Calculations on NbVW (Cmme) with r²SCAN yield a resistivity times mean free path along worst axis of 10.5 ×10⁻¹⁶ Ω m².

Calculations on MnMoSe4 (P-6m2) (at T = 600 K) with r2SCAN+rVV10 yield a frequency below which heat is carried (50%) of 56 cm-1 and a frequency below which heat is carried (90%) of 118 cm-1.

With r2SCAN+rVV10, we obtain for BiAl2Te4 (P4/nnc) an energy above hull of 0.0 meV/atom, a cohesive energy of 3.33 eV/atom, a density of 5.50 g/cm³ and a formation energy with spin-orbit coupling of -0.439 eV/atom.

With r2SCAN+rVV10 with HSE06 band edges, we obtain for Ba on Y's site in Ba2YGaTe5 (Cmc21) (in the growth that favours it most) (remark: further charges may be stable) a formation energy with Fermi level in mid gap of 1.07 eV.

With r2SCAN shifted to the HSE06 gap, we obtain for KTlSiF6 (P312) a refractive index at 589 nm (across c) of 1.48 and a refractive index at 589 nm (along c) of 1.47.

Calculations on LaYO3 (lanthanum yttriate) (P21/m) with r2SCAN+D3(BJ) yield a static dielectric constant of 12. Measurements on LaYO3 (Pnma) find a static permittivity of 29 (film, La2O3 and Y2O3 combined 1:1).

Calculations on Pb3AlF9·H2O (P-1) with r²SCAN yield a rms displacement along one axis at 0 K (Pb) of 0.037 Å, a rms displacement along one axis at 0 K (Al) of 0.047 Å, a rms displacement along one axis at 0 K (O) of 0.072 Å, a rms displacement along one axis at 0 K (H) of 0.138 Å and a rms displacement along one axis at 0 K (F) of 0.071 Å.

Calculations on Cd4BeS5 (R3m) with GW (G0W0@r2SCAN) yield a theoretical band gap of 2.4 eV.

With r2SCAN+U+rVV10, we obtain for Cs4TlMn3Br12 (Im-3m) an energy above hull of 36 meV/atom, a density of 4.71 g/cm³ and a formation energy with spin-orbit coupling of -1.512 eV/atom.

Calculations on the (100) surface of K3F2Br (Immm) (8.5 Å film) with r²SCAN yield a surface ionization energy of 5.3 eV.

With r²SCAN, we obtain for the Sn 3d XPS peak of Ru2Sn3 (P-4c2) (reference: white tin, in space group 141) a binding energy from the Fermi level of 485.21 eV, a binding energy shift of 0.31 eV, an initial state part of the shift of -0.09 eV and a screening part of the shift of 0.39 eV.

With r2SCAN with HSE06's shift, we obtain for a-(HfO2)0.543(GeO2)0.293(Nb2O5)0.087(SiO2)0.076 (remark: a learned potential made the glass) a theoretical Tauc gap of 4.62 eV and a refractive index at 633 nm of 1.975.

With r²SCAN, we obtain for FeNiPt2 (P4/mmm) (remark: metallic, and in good metals electrons carry most of the heat) an electronic thermal conductivity by Wiedemann Franz at 300 K (PBEsol) of 170 W/(m K), a bulk over shear modulus of 2.23, a longitudinal sound speed of 4.89 km/s, a transverse sound speed of 2.59 km/s, a mean sound speed of 2.90 km/s, a Debye temperature of 362 K and a minimum lattice thermal conductivity of 0.99 W/(m K).

Calculations on HfV2Ga4 (I4/mmm) with rSCAN yield a density of states within about 0.2 eV of the Fermi level of 0.343 states/eV per atom.

Calculations on BaZn3Ge2 (C2/m) with r²SCAN yield an elastic constant (C46) of 2.6 GPa.

With rev-vdW-DF2, we obtain for Al2GaP2As (Imm2) a theoretical smallest direct gap of 1.608 eV.